DFT results

With r2SCAN, we obtain for Cs₂Rb₂OIBr (I4mm, #107) a unit cell volume (14 atoms) of 580.3 Å³ and a volume per atom of 41.45 Å³.
With r2SCAN, we obtain for monoclinic SnGeSb$_{4}$Te$_{8}$ (#10) a unit cell volume of 430.3 Å³, a number of atoms in the cell of 14 and a volume per atom of 30.74 Å³.